DFT results

In2AlN3 in Cmc21 | r2SCAN+rVV10 | atomic volume 13.6 A^3/atom
ZrGeTe4 in Cmc21 | a fit to the RPA's screening (on r2SCAN's bands) | range-separation parameter 1.21 Å⁻¹